Computed values

When Sr3YRhO6 (space group R-3c) is calculated with r2SCAN, the Froehlich coupling parameter of the electron polaron is 5.57 and the averaged LO-phonon energy E_LO is 53 meV. When Cu2AlS3 (space group Cc) is calculated with r2SCAN, the average net Bader charge per Cu atom is 0.61 e, the average net Bader charge per Al atom is 2.33 e and the average net Bader charge per S atom is -1.18 e. When a neutral Lu-on-Al antisite in LuAlSi (space group Cmcm) (36-atom cell, μ_i = μ_i(pure element)) is calculated with PET-OMAD-S (machine-learned potential), the defect formation energy is 0.30 eV. When the InP0.375Sb0.625–InAs heterointerface on GaSb(001) is calculated with HSE06+SOC, the conduction band offset (InAs relative to InP0.375Sb0.625) is -0.521 eV, the valence band offset (InP0.375Sb0.625 relative to InAs) is 0.478 eV, the calculated bandgap of InP0.375Sb0.625 is 0.305 eV and the calculated bandgap of InAs is 0.263 eV. We ran r2SCAN+SOC on Mg2P2Se6 (space group R-3) and found that its r2SCAN+SOC band gap is 2.45 eV. We ran r2SCAN on LaScIn2 (space group P4/mmm) and found that its elastic modulus c11 is 65.4 GPa, its elastic modulus c12 is 56.3 GPa, its elastic modulus c13 is 49.0 GPa, its elastic modulus c33 is 88.6 GPa, its elastic modulus c44 is 50.3 GPa and its elastic modulus c66 is 46.0 GPa. We ran HSE06+SOC on electrons in hexagonal Y2O2S (space group P-3m1) and found that its peak thermoelectric power factor per relaxation time at 300 K is 6.7 ×10¹⁰ W/(m K² s), its peak thermoelectric power factor per relaxation time at 600 K is 22 ×10¹⁰ W/(m K² s) and its peak thermoelectric power factor per relaxation time at 900 K is 42 ×10¹⁰ W/(m K² s). We ran PBEsol on cubic zinc peroxide ((001) in-plane biaxial strain of -4.5%, no out-of-plane cell relaxation) and found that its softest optical mode frequency at q = 0 (negative if unstable) is 113.6 1/cm, its orientationally averaged electronic relative permittivity ε_r,∞ is 4.209 and its static refractive index n(0) averaged over directions is 2.052.